{"formula": "PtBr2", "sg": "#71", "xc": "r2SCAN+rVV10", "unit cell volume (Z = 2) [Å³]": 161.3}
{"formula": "Cs2HgSiSe4", "sg": "#121", "xc": "DFT-PBEsol", "volume of the unit cell (Z = 2) [Å³]": 498.9, "volume per atom [Å³]": 31.18}
{"formula": "BaRh2AsP", "sg": "#107", "xc": "DFT-HSE06", "unit-cell volume (10 atoms) [Å³]": 202.2}
{"formula": "rock salt BN", "xc": "WC", "unit cell volume (Z = 4) [Å³]": 42.86}
{"formula": "(NH4)2SiF6", "sg": "#186", "xc": "r2SCAN+rVV10", "volume of the unit cell [Å³]": 259.4, "number of formula units Z": 2}
{"formula": "Ba2PbTeO6", "sg": "#12", "xc": "SevenNet-0 (machine-learned potential)", "unit-cell volume [Å³]": 336.6, "number of formula units Z": 2, "volume per atom [Å³]": 16.83}
{"formula": "Zr2CB", "sg": "#99", "xc": "vdW-DF2", "conventional cell volume (Z = 3) [Å³]": 174.7}
{"formula": "C14H12N2O4SZn", "sg": "#2", "xc": "r2SCAN+rVV10", "unit cell volume [Å³]": 642.6, "number of atoms in the cell": 68, "volume per atom [Å³]": 9.450}
{"formula": "calcite-type ScBO3", "xc": "MACE-MPA-0 (machine-learned potential)", "conventional cell volume (hexagonal axes) [Å³]": 309.4, "number of atoms in the cell": 30}
{"formula": "LaZrN2", "sg": "#123", "xc": "rMS-RPBEl", "unit cell volume [Å³]": 60.95, "number of atoms in the cell": 4, "volume per atom [Å³]": 15.24}
{"formula": "In2GaAl3N6", "sg": "#8", "xc": "DFT-PBEsol", "unit-cell volume (24 atoms) [Å³]": 291.0}
{"formula": "Pd3AsSe", "sg": "#12", "xc": "DFT-r2SCAN", "cell volume (Z = 4) [Å³]": 358.2}
{"formula": "MgCdO2", "sg": "#156", "xc": "r2SCAN+D4", "unit cell volume [Å³]": 55.76, "number of formula units Z": 1}
{"formula": "Sb4Se4TeS", "sg": "P2/m", "xc": "SCAN+rVV10", "volume of the unit cell [Å³]": 276.0, "number of formula units Z": 1, "volume per atom [Å³]": 27.60}
{"formula": "RbInH4", "sg": "I41/a", "xc": "DFT-r2SCAN", "unit cell volume (24 atoms) [Å³]": 446.4}
{"formula": "Mg3La3IrPd2", "sg": "P-62m", "xc": "r2SCAN+rVV10", "unit cell volume (9 atoms) [Å³]": 209.9}
{"formula": "HfZrPd", "sg": "#123", "xc": "DFT-r2SCAN", "volume of the unit cell (6 atoms) [Å³]": 117.8}
{"formula": "YZn3Ga4", "sg": "P4/mmm", "xc": "DFT-PBEsol", "cell volume [Å³]": 140.7, "number of atoms in the cell": 8, "volume per atom [Å³]": 17.59}
{"formula": "ordered CoGe0.25Si0.75", "sg": "#4", "xc": "GFN1-xTB (tight binding)", "unit cell volume [Å³]": 185.5, "number of atoms in the cell": 16, "volume per atom [Å³]": 11.60}
{"formula": "hcp Cd", "xc": "DFT-PBE", "volume of the unit cell (2 atoms) [Å³]": 45.16}
{"formula": "SrNbPO2", "sg": "P4/mmm", "xc": "SevenNet-l3i5 (machine-learned potential)", "volume of the unit cell [Å³]": 83.65, "number of atoms in the cell": 5}
{"formula": "wolframite-type MnMoO4", "xc": "r2SCAN+U", "unit-cell volume (Z = 2) [Å³]": 137.3, "volume per atom [Å³]": 11.44}
{"formula": "Ti3W5", "sg": "#65", "xc": "PET-OMat-S (machine-learned potential)", "volume of the unit cell [Å³]": 256.7, "number of formula units Z": 2, "volume per atom [Å³]": 16.05}
{"formula": "ZnTiO3", "sg": "#140", "xc": "DFT-PBEsol", "unit cell volume [Å³]": 207.1, "number of formula units Z": 4}